We ran r²SCAN on HfTaMo in Amm2 and found that its interband ε$_2$ at 0.5 eV is 83, its interband ε$_2$ at 0.75 eV is 58, its interband ε$_2$ at 1 eV is 45, its interband ε$_2$ at 1.25 eV is 39, its interband ε$_2$ at 1.5 eV is 37 and its interband ε$_2$ at 2 eV is 31.
When a substitutionally disordered alloy of (Co$_{0.75}$Rh$_{0.25}$)$_2$MnAl in Fm$\bar{3}$m is calculated with r²SCAN, the heat of mixing is 16.2 meV/atom, the ΔH$_{mix}$/[x(1 − x)] is 0.173 eV per shared site, the net magnetic spin moment μ$_{spin}$ is 1.06 μB/atom, the theoretical density is 7.68 g/cm^3 and the (V − V$_{Vegard}$)/V$_{Vegard}$ is 0.9 %.
We ran r²SCAN on LaGa$_2$Al$_2$ in P4/nmm and found that its electric field gradient (EFG) V$_{zz}$ at lanthanum nuclei is 2.62 ×10²¹ V/m², its electric field gradient asymmetry η at the lanthanum nucleus is 0.00, its absolute value of eQV_zz/h at the lanthanum nucleus is 13.1 MHz and its highest pure quadrupole resonance frequency of lanthanum is 2.80 MHz.
We ran LDA on HfB12 in Fm-3m and found that its volume per atom is 7.5 Å^3/atom.